Calculations on HfPt5Ge in P4/mmm with HSE06 yield a calculated energy gap of 0.00 eV.